Calculated properties

Formula; Space group; Theory; Result
ErGa; Cmcm; r2SCAN; "interband ε2 at 0.5 eV 28; interband ε2 at 0.75 eV 28; interband ε2 at 1 eV 25; interband ε2 at 1.25 eV 19; interband ε2 at 1.5 eV 19; interband ε2 at 2 eV 15"
Sc4InN3; P63/mmc; r2SCAN; "interband ε2 at 3 eV 6.0; interband ε2 at 5 eV 7.3"